| crystal | symmetry | theory | remark | result |
|---|---|---|---|---|
| C26H46O4 | P-1 | r2SCAN+rVV10 | - | cell volume 585.2 Å³; number of formula units Z 1 |
| CuAl$_{2}$SbO$_{6}$ | P1, triclinic | r2SCAN+rVV10 | - | cell volume V (Z = 8) 817.6 Å³ |
| PtRhTe2 | R3m | r2SCAN+rVV10 | - | unit cell volume (hexagonal axes) 269.8 Å³; number of atoms in the cell 12 |
| Ti$_{3}$Si$_{4}$ | C2/m, monoclinic | PBEsol | - | volume of the unit cell 225.2 Å³; number of formula units Z 2 |
| V$_{5}$W$_{4}$ | P-3m1, trigonal | OFR2 | - | cell volume V (Z = 1) 127.7 Å³ |
| ZrTaCo$_{4}$ | F-43m, cubic | PET-OMat-S (machine-learned potential) | - | volume of the unit cell 315.6 Å³; number of atoms in the cell 24 |
| Li$_{2}$BaSe$_{2}$ | P-3m1, trigonal | r2SCAN+rVV10 | - | cell volume (5 atoms) 126.4 Å³ |
| chalcopyrite CdSiSb$_{2}$ | - | r2SCAN+rVV10 | - | conventional cell volume (16 atoms) 478.4 Å³ |
| Mg$_{2}$Zn$_{2}$Se$_{3}$Te | Cm, monoclinic | MACE-MPA-0 (machine-learned potential) | - | unit cell volume 434.3 Å³; number of formula units Z 2 |
| KScF$_{4}$ (potassium tetrafluoroscandate) | I-4m2, tetragonal | PET-MAD-S 1.6+D3(BJ) (machine-learned potential) | - | unit cell volume (Z = 2) 190.3 Å³ |
| CaPbSe$_{2}$ | P4/mmm, tetragonal | vdW-DF-C09 | - | conventional cell volume (4 atoms) 109.7 Å³ |
| MgMn2O3 | Immm | PBEsol | not the ground state | unit cell volume (Z = 2) 121.0 Å³ |